First-principles data

| crystal | space group | theory | magnetic moment per formula unit [μB] |
|---|---|---|---|
| triclinic PdSb₃₂O₄₇ | P1 | r²SCANh | 0.00 |